First-principles data

We ran SevenNet-0 (machine-learned potential) on monoclinic Ba₂SrB₂O₆ (C2/m) and found that its shear modulus (Hill average) is 29.82 GPa, its Young's modulus (Hill average) is 77.94 GPa, its Poisson's ratio (Hill average) is 0.307, its longitudinal speed of sound in a polycrystal is 4.745 km/s, its transverse speed of sound in a polycrystal is 2.504 km/s and its elastic Debye temperature is 336.2 K. We ran PBEsol on rhombohedral InGa₆As₇ (R3m) and found that its shear modulus (Hill average) is 39.20 GPa, its Young's modulus (Hill average) is 98.17 GPa, its elastic constant C11 is 124.1 GPa, its elastic constant C12 is 39.81 GPa, its elastic constant C13 is 32.67 GPa and its elastic constant C33 is 136.0 GPa.